DFT results

r²SCAN+rVV10 run on WMoO6 (Pm) finished: shear modulus G = 55 GPa, E-modulus = 131 GPa
DFT (r2SCAN) run on La4RuAu3 (Pm) finished: shear modulus G = 18.8 GPa, E-modulus = 51.6 GPa, Poisson's coefficient ν = 0.37, ρ_calc = 9.66 g/cm^3, incompressibility K = 66.7 GPa, Ranganathan–Ostoja-Starzewski anisotropy index = 0.34
DFT (r2SCAN) run on Ca3 Pt2 (R3̄) finished: shear modulus G = 23.6 GPa, E-modulus = 61.5 GPa, Poisson's coefficient ν = 0.30, ρ_calc = 6.78 g/cm^3, incompressibility K = 51.5 GPa, Ranganathan–Ostoja-Starzewski anisotropy index = 0.12
DFT (r2SCAN) run on cubic perovskite barium titanium oxide finished: shear modulus G = 119 GPa, E-modulus = 293 GPa [measured: Young's modulus 120 GPa (cubic, ceramic, above Tc); BaTiO3 (tetragonal, P4mm): shear modulus 67 GPa (293 K, polycrystal average from single-crystal data)]
r²SCAN+rVV10 run on Cr1 Se8 Zr3 (R3̄m) finished: shear modulus G = 12.6 GPa, E-modulus = 33.7 GPa, Poisson's coefficient ν = 0.34, ρ_calc = 5.31 g/cm^3, incompressibility K = 30.2 GPa, Ranganathan–Ostoja-Starzewski anisotropy index = 9.9
DFT (r2SCAN) run on Y6AgIn5 (Cmmm) finished: shear modulus G = 27.4 GPa, E-modulus = 72.0 GPa, Poisson's coefficient ν = 0.31, ρ_calc = 6.43 g/cm^3, incompressibility K = 64.1 GPa, Ranganathan–Ostoja-Starzewski anisotropy index = 3.3
DFT (r2SCAN) run on Ge3 La2 Pd4 Sn1 (P4̄m2) finished: shear modulus G = 34.3 GPa, E-modulus = 93.3 GPa, Poisson's coefficient ν = 0.36, ρ_calc = 8.52 g/cm^3, incompressibility K = 111 GPa, Ranganathan–Ostoja-Starzewski anisotropy index = 0.75
DFT (r2SCAN) run on YSc6Zr (P-6m2) finished: shear modulus G = 32.9 GPa, E-modulus = 82.9 GPa, Poisson's coefficient ν = 0.26, ρ_calc = 3.65 g/cm^3, incompressibility K = 57.5 GPa, Ranganathan–Ostoja-Starzewski anisotropy index = 0.05
r²SCAN+rVV10 run on Cl6 K1 Mg1 Rh1 (P312) finished: shear modulus G = 11.3 GPa, E-modulus = 29.3 GPa, Poisson's coefficient ν = 0.30, ρ_calc = 2.71 g/cm^3, incompressibility K = 21.5 GPa, Ranganathan–Ostoja-Starzewski anisotropy index = 1.3
DFT (r2SCAN) run on FePd3Pt2 (Cmmm) finished: shear modulus G = 75.6 GPa, E-modulus = 203 GPa, Poisson's coefficient ν = 0.34, ρ_calc = 14.5 g/cm^3, incompressibility K = 214 GPa, Ranganathan–Ostoja-Starzewski anisotropy index = 0.86
DFT (r2SCAN) run on Y2Pd3Al9 (C2/c) finished: shear modulus G = 71.4 GPa, E-modulus = 177 GPa, Poisson's coefficient ν = 0.24, ρ_calc = 5.17 g/cm^3, incompressibility K = 112 GPa
DFT (r2SCAN) run on Sr2ScPt7P3 (I-4m2) finished: shear modulus G = 61.2 GPa, E-modulus = 162 GPa, Poisson's coefficient ν = 0.32, ρ_calc = 12.1 g/cm^3, incompressibility K = 153 GPa, Ranganathan–Ostoja-Starzewski anisotropy index = 0.24
r²SCAN+rVV10 run on As3 B24 P1 (R3m) finished: shear modulus G = 188 GPa, E-modulus = 428 GPa
r²SCAN+U+rVV10 run on C₆H₁₂CaMnO₁₂ (C2/c) finished: shear modulus G = 14.3 GPa, E-modulus = 37.4 GPa, Poisson's coefficient ν = 0.31, ρ_calc = 2.11 g/cm^3, incompressibility K = 29.5 GPa, Ranganathan–Ostoja-Starzewski anisotropy index = 1.9
DFT (r2SCAN) run on potassium dithionate (K₂S₂O₆) (P321) finished: shear modulus G = 10.0 GPa, E-modulus = 24.6 GPa, Poisson's coefficient ν = 0.23, ρ_calc = 2.28 g/cm^3, incompressibility K = 15.1 GPa, Ranganathan–Ostoja-Starzewski anisotropy index = 0.30 [measured: density 2.277 g/cm³]
r²SCAN+rVV10 run on ordered Ca₄Sb₂.₅As₀.₅ (I4̄) finished: shear modulus G = 20.9 GPa, E-modulus = 54.1 GPa, Poisson's coefficient ν = 0.29, ρ_calc = 4.09 g/cm^3, incompressibility K = 43.6 GPa, Ranganathan–Ostoja-Starzewski anisotropy index = 0.63
r²SCAN+U run on samarium cobaltate perovskite finished: shear modulus G = 106 GPa, E-modulus = 271 GPa, Poisson's coefficient ν = 0.28, ρ_calc = 8.08 g/cm^3, incompressibility K = 205 GPa, Ranganathan–Ostoja-Starzewski anisotropy index = 0.44 [measured: density 8.04 g/cm³ (perovskite, from unit-cell volume)]
r²SCAN+rVV10 run on Ag2 Cd1 P2 S6 (C2/c) finished: shear modulus G = 15.8 GPa, E-modulus = 42.0 GPa, Poisson's coefficient ν = 0.33, ρ_calc = 4.11 g/cm^3, incompressibility K = 34.5 GPa, Ranganathan–Ostoja-Starzewski anisotropy index = 3.6
r²SCAN+U run on CuBeO2 (P42/mmc) finished: shear modulus G = 68 GPa, E-modulus = 182 GPa
DFT (r2SCAN) run on Zr6CCl14 (Cmce) finished: shear modulus G = 16.7 GPa, E-modulus = 40.8 GPa, Poisson's coefficient ν = 0.22, ρ_calc = 3.35 g/cm^3, incompressibility K = 23.8 GPa, Ranganathan–Ostoja-Starzewski anisotropy index = 0.63
DFT (r2SCAN) run on Ga2 Ni3 Pt1 Sc2 (P3m1) finished: shear modulus G = 47.3 GPa, E-modulus = 128 GPa, Poisson's coefficient ν = 0.35, ρ_calc = 8.32 g/cm^3, incompressibility K = 139 GPa, Ranganathan–Ostoja-Starzewski anisotropy index = 0.16
DFT (r2SCAN) run on Zr2TiPd4As4 (Pm) finished: shear modulus G = 54.3 GPa, E-modulus = 144 GPa, Poisson's coefficient ν = 0.32, ρ_calc = 8.12 g/cm^3, incompressibility K = 133 GPa, Ranganathan–Ostoja-Starzewski anisotropy index = 0.22
DFT (r2SCAN) run on Ca1 Ge3 Ni1 (I4mm) finished: shear modulus G = 39.4 GPa, E-modulus = 103 GPa, Poisson's coefficient ν = 0.31, ρ_calc = 5.83 g/cm^3, incompressibility K = 88.1 GPa, Ranganathan–Ostoja-Starzewski anisotropy index = 0.08
DFT (r2SCAN) run on O12 Os1 Sm6 (R3̄) finished: shear modulus G = 65 GPa, E-modulus = 170 GPa
DFT (r2SCAN) run on monoclinic disilver carbonate finished: shear modulus G = 16.7 GPa, E-modulus = 46.2 GPa, Poisson's coefficient ν = 0.38, ρ_calc = 6.10 g/cm^3, incompressibility K = 46.5 GPa, Ranganathan–Ostoja-Starzewski anisotropy index = 5.8 [measured: density 6.077 g/cm³ (monoclinic, 293 K)]
DFT (r2SCAN) run on Au2 Bi1 Cd1 (P4/mmm) finished: shear modulus G = 11 GPa, E-modulus = 31 GPa
r²SCAN+rVV10 run on Ca1 Pb1 Se4 Sr2 (P4/mmm) finished: shear modulus G = 30 GPa, E-modulus = 76 GPa
DFT (r2SCAN) run on Cu1 Mn2 Pd6 (Immm) finished: shear modulus G = 51 GPa, E-modulus = 139 GPa
DFT (r2SCAN) run on Hf3Zr3CoAs2 (P-62m) finished: shear modulus G = 84.4 GPa, E-modulus = 211 GPa, Poisson's coefficient ν = 0.25, ρ_calc = 9.88 g/cm^3, incompressibility K = 138 GPa, Ranganathan–Ostoja-Starzewski anisotropy index = 0.13
DFT (r2SCAN) run on In1 Nb6 Sb1 (Pm3̄) finished: shear modulus G = 46.4 GPa, E-modulus = 128 GPa, Poisson's coefficient ν = 0.37, ρ_calc = 8.87 g/cm^3, incompressibility K = 169 GPa
DFT (PBEsol) run on C6 Cr23 (Fm3̄m) finished: shear modulus G = 155 GPa, E-modulus = 401 GPa
DFT (r2SCAN) run on Pd12AuBi3 (P4/mmm) finished: shear modulus G = 45.9 GPa, E-modulus = 125 GPa, Poisson's coefficient ν = 0.36, ρ_calc = 13 g/cm^3, incompressibility K = 147 GPa, Ranganathan–Ostoja-Starzewski anisotropy index = 0.25